Simulation summary

K2NaAgAl4S8 (space group P21/c) | r²SCAN+rVV10 | total magnetic moment per formula unit: 0.00 μB
CuIr₄B₃ (space group I4/mcm) | DFT (PBEsol) | net moment per formula unit: 0.00 μB
EuB₂ (space group I4/mmm) | DFT (PBEsol) (remark: not the ground state) | net moment per formula unit: 6.45 μB
InAgTe₂ (space group Pmc2₁) | HSE06 hybrid DFT | total magnetic moment: 0.00 μB/formula unit
AgZn2AlO4 (space group I-42m) | r2SCAN meta-GGA | total spin moment: 0.00 μB/formula unit
S₂₄AsI₃ (space group R3m) | r²SCAN+rVV10 | magnetic moment: 0.00 μB/formula unit
Mn₂MoP₁₂ (space group C2/c) | r2SCAN meta-GGA | total spin moment per formula unit: 0.00 μB
WPt₂O₅ (space group C2/m) | r2SCAN meta-GGA | magnetic moment per formula unit: 0.00 μB